Calculated properties

When Y2Co2Zn15 (R-3m) is calculated with DFT (r2SCAN), the net moment per formula unit is 0.00 μB.
When Al2Ir3La (P6/mmm) is calculated with DFT (r2SCAN), the net moment per formula unit is 0.00 μB.
We ran DFT (r2SCAN) on CuNaPS4 (I4/mcm) and found that its net moment per formula unit is 0.00 μB.
When In6MgNa8S16Ti (R-3m) is calculated with hybrid DFT (HSE06), the net moment per formula unit is 0.00 μB.
When Fe3GaAl2 (Pmmm) is calculated with DFT (r2SCAN), the net moment per formula unit is 0.00 μB.
We ran DFT (r2SCAN) on Ca3Fe2O5 (Immm) and found that its net moment per formula unit is 0.00 μB.
We ran DFT (r2SCAN) on Al2CoMg (Cmcm) and found that its net moment per formula unit is 0.00 μB.
We ran DFT (r2SCAN) on Mo2S (P4/nmm) and found that its net moment per formula unit is 0.00 μB.
We ran DFT (PBEsol) on FeNi6Zr (P4/mmm) (remark: another spin order may be lower) and found that its net moment per formula unit is 4.54 μB.
When Cu4Ti3 (I4/mmm) is calculated with LDA (VWN), the net moment per formula unit is 0.09 μB.
When Co2SnY (Fm-3m) is calculated with DFT (PBEsol) (remark: other calculations of this phase find no net moment), the net moment per formula unit is 1.03 μB.
We ran DFT (r2SCAN) on Ni3Pt5 (Cmmm) and found that its net moment per formula unit is 4.39 μB.